{"formula": "F-43m AlSb(110) on C2/m SrBi2O4(100)", "xc": "r²SCAN+rVV10 with HSE06 band edges", "valence-band edge of the film above that of the substrate [eV]": 3.39, "conduction-band edge of the film above that of the substrate [eV]": 1.41}
{"formula": "tetragonal HfO2(100)/orthorhombic Sc2S3(001) interface", "xc": "r²SCAN+rVV10 with HSE06 band edges", "valence-band edge of the film above that of the substrate [eV]": -1.61, "conduction-band edge of the film above that of the substrate [eV]": 2.76}
{"formula": "orthorhombic SiS2(010)/tetragonal AlGaAs2(001) [zincblende (100)] interface", "xc": "r²SCAN+rVV10 with HSE06 band edges", "valence-band edge of the film above that of the substrate [eV]": -2.41, "conduction-band edge of the film above that of the substrate [eV]": -0.281}
{"formula": "orthorhombic BiGaO3(001)/cubic Bi4Ge3O12(100) interface", "xc": "r²SCAN+rVV10 with HSE06 band edges", "valence-band edge of the film above that of the substrate [eV]": 0.44}
{"formula": "cubic CaF2(110)/cubic TbNiSb(110) interface", "xc": "r²SCAN+rVV10 with HSE06 band edges", "remark": "4f levels left out", "valence-band edge of the film above that of the substrate [eV]": -7.14, "conduction-band edge of the film above that of the substrate [eV]": 1.90}
{"formula": "tetragonal AlGaAs2(001) [zincblende (100)]/tetragonal In2S3(001) interface", "xc": "r²SCAN+rVV10 with HSE06 band edges", "valence-band edge of the film above that of the substrate [eV]": 1.88, "conduction-band edge of the film above that of the substrate [eV]": 1.70}
{"formula": "P42/nmc HfO2(101) on C2/m MgV2O6(001), fit 2", "xc": "r²SCAN+rVV10 with HSE06 band edges", "valence-band edge of the film above that of the substrate [eV]": 0.232, "conduction-band edge of the film above that of the substrate [eV]": 2.56}
{"formula": "cubic GeTe(100)/rhombohedral CuAlO2(01-12) interface", "xc": "r²SCAN+rVV10 with HSE06 band edges", "valence-band edge of the film above that of the substrate [eV]": 1.47, "conduction-band edge of the film above that of the substrate [eV]": -1.74}
{"formula": "cubic CaF2(110)/orthorhombic SrBi2Ta2O9(100) interface, fit 2", "xc": "r²SCAN+rVV10 with HSE06 band edges", "valence-band edge of the film above that of the substrate [eV]": -1.89, "conduction-band edge of the film above that of the substrate [eV]": 3.87}
{"formula": "I-42d CuAlSe2(103) on R-3m Sr3V2O8(01-15)", "xc": "r²SCAN+rVV10 with HSE06 band edges", "valence-band edge of the film above that of the substrate [eV]": 3.65, "conduction-band edge of the film above that of the substrate [eV]": 0.730}
{"formula": "cubic BAs(111)A/TiO2(110) (P42/mnm) interface, fit 2", "xc": "r²SCAN+rVV10 with HSE06 band edges", "valence-band edge of the film above that of the substrate [eV]": 2.96, "conduction-band edge of the film above that of the substrate [eV]": 1.34}
{"formula": "tetragonal ZnCN2(100)/tetragonal KN3(112) interface", "xc": "r²SCAN+rVV10 with HSE06 band edges", "valence-band edge of the film above that of the substrate [eV]": 0.05, "conduction-band edge of the film above that of the substrate [eV]": -0.55}
{"formula": "tetragonal CuAlS2(110)/cubic CuCl(110) interface", "xc": "hybrid DFT (HSE06)", "remark": "this method missed its lab check", "valence-band edge of the film above that of the substrate [eV]": -0.25, "conduction-band edge of the film above that of the substrate [eV]": 0.53}
{"formula": "cubic CuBr(100)/cubic ZnSe(100) interface, fit 2", "xc": "r²SCAN+rVV10", "remark": "not checked against measurements", "valence-band edge of the film above that of the substrate [eV]": 1.37, "conduction-band edge of the film above that of the substrate [eV]": 0.47}
{"formula": "cubic AlP(111)A/rhombohedral YOF(0001) interface", "xc": "r²SCAN+rVV10 with HSE06 band edges", "valence-band edge of the film above that of the substrate [eV]": 3.53, "conduction-band edge of the film above that of the substrate [eV]": -0.861}
{"formula": "cubic InP(111)B/hexagonal CdSe(10-10) interface", "xc": "r²SCAN+rVV10 with HSE06 band edges", "valence-band edge of the film above that of the substrate [eV]": 0.551, "conduction-band edge of the film above that of the substrate [eV]": 0.476}